* orthorhombic La3Pd4Zn4 [Immm]: r²SCAN total spin moment 0.00 μB/formula unit
* monoclinic K5Cu3Br9 [Cm]: r2SCAN+rVV10 magnetic moment 0.00 μB per formula unit
* monoclinic Ti4NbCo [C2/m]: r²SCAN magnetic moment per formula unit 0.37 μB
* orthorhombic ZnFeO2 [Pna21]: r2SCAN+U magnetic moment 0.00 μB/formula unit
* rhombohedral As2TeSe2 [R3m]: r2SCAN+D4 magnetic moment per formula unit 0.00 μB
* rhombohedral Si2HfVN4 [R3m]: PBEsol (remark: another spin order may be lower) total magnetic moment 0.71 μB per formula unit
* trigonal LaAlIrO6 [P-31c]: r²SCAN magnetic moment per formula unit 0.00 μB
* Ba2YAg5S6 [C2/m]: HSE06 magnetic moment per formula unit 0.00 μB